{"formula": "monoclinic YAgSeS", "sg": "No. 4", "xc": "r²SCAN", "elastic stiffness constant C11 [GPa]": 91.2, "elastic stiffness constant C12 [GPa]": 47.2, "elastic stiffness constant C13 [GPa]": 46.8, "elastic stiffness constant C22 [GPa]": 102, "elastic stiffness constant C23 [GPa]": 51.9, "elastic stiffness constant C33 [GPa]": 100}